Ba8Zr3Sb4O24 (I4/mmm, no. 139) | MPB, on r2SCAN with the gap of HSE06 | minimum waveguide pitch (two guides, λ = 633 nm) 1162 nm